Computed values

formula, symmetry, theory, result
Na4CrO4, P-1, r²SCAN+U, Cr 3d PDOS per atom integrated over occupied states 4.0; VBM-referenced center of mass of the occupied Cr 3d partial DOS -3.68 eV; O 2p PDOS per atom integrated over occupied states 5.1; VBM-referenced center of mass of the occupied O 2p partial DOS -3.47 eV
laurionite (PbOHCl), -, DFT (r2SCAN), H 1s PDOS per atom integrated over occupied states 0.3; VBM-referenced center of mass of the occupied H 1s partial DOS -5.67 eV; Cl 3p PDOS per atom integrated over occupied states 5.5; VBM-referenced center of mass of the occupied Cl 3p partial DOS -1.52 eV
intermetallic MgHfRhPd, F-43m, DFT (r2SCAN), Hf 5d PDOS per atom integrated over occupied states 3.0; occupied Hf 5d band centre relative to EF -3.02 eV; Rh 4d PDOS per atom integrated over occupied states 8.5; occupied Rh 4d band centre relative to EF -2.84 eV; Pd 4d PDOS per atom integrated over occupied states 9.3; occupied Pd 4d band centre relative to EF -4.00 eV
AgCuZrSe3 (silver copper zirconium selenide), Cmcm, DFT (r2SCAN), Ag 4d PDOS per atom integrated over occupied states 9.9; VBM-referenced center of mass of the occupied Ag 4d partial DOS -3.87 eV; Cu 3d PDOS per atom integrated over occupied states 9.7; VBM-referenced center of mass of the occupied Cu 3d partial DOS -2.69 eV; Zr 4d PDOS per atom integrated over occupied states 2.8; Se 4p PDOS per atom integrated over occupied states 4.7
Gd3CuAl3Ge2 (gadolinium copper aluminum germanide), P-62m, DFT (r2SCAN), Al 3p PDOS per atom integrated over occupied states 2.2; occupied Al 3p band centre relative to EF -3.27 eV; Ge 4s PDOS per atom integrated over occupied states 1.3; occupied Ge 4s band centre relative to EF -8.84 eV; Ge 4p PDOS per atom integrated over occupied states 2.9; occupied Ge 4p band centre relative to EF -2.76 eV
Ti5Pt2C3 (titanium platinum carbide), R-3m, DFT (r2SCAN), Ti 3d PDOS per atom integrated over occupied states 2.8; occupied Ti 3d band centre relative to EF -2.86 eV; Pt 5d PDOS per atom integrated over occupied states 9.0; occupied Pt 5d band centre relative to EF -3.77 eV; C 2p PDOS per atom integrated over occupied states 3.4; occupied C 2p band centre relative to EF -3.48 eV
Hf2ON2, P21/c, DFT (r2SCAN), Hf 5d PDOS per atom integrated over occupied states 1.9; VBM-referenced center of mass of the occupied Hf 5d partial DOS -3.64 eV; O 2p PDOS per atom integrated over occupied states 4.9; VBM-referenced center of mass of the occupied O 2p partial DOS -4.31 eV; N 2p PDOS per atom integrated over occupied states 4.2; VBM-referenced center of mass of the occupied N 2p partial DOS -2.42 eV
CdVF6, P-1, r²SCAN+U, Cd 4d PDOS per atom integrated over occupied states 9.9; VBM-referenced center of mass of the occupied Cd 4d partial DOS -6.68 eV; V 3d PDOS per atom integrated over occupied states 2.7; VBM-referenced center of mass of the occupied V 3d partial DOS -4.09 eV; F 2p PDOS per atom integrated over occupied states 5.6; VBM-referenced center of mass of the occupied F 2p partial DOS -4.08 eV